Simulation summary

Rb3Ba2PaO6 [C2/m]; r2SCAN meta-GGA; DOS effective mass md* of the conduction band 4.7 m0; effective density of states at the conduction band edge at 300 K 2.6e+20 cm^-3; energy offset of the second conduction band from the first 0.15 eV; effective mass of a hole (m*h) 2.2 m0; DOS effective mass m*_DOS (holes) 5.3 m0; Nv at 300 K 3e+20 cm^-3